DFT (PBEsol) predicts that Hf2Ta3VC6 (C2/m) has a conventional cell volume (24 atoms) of 264.5 Å³. r2SCAN meta-GGA gives Ta2MoN3 (P-6) a conventional cell volume (Z = 1) of 67.27 Å³ and a volume per atom of 11.21 Å³. HSE06 hybrid DFT predicts that CsCuS (Cmcm) has a conventional cell volume of 415.8 Å³, a number of atoms in the cell of 12 and a volume per atom of 34.65 Å³. DFT (PBEsol) predicts that Ag3Au5Ga6 (Amm2) has a conventional cell volume (28 atoms) of 475.1 Å³ and a volume per atom of 16.97 Å³.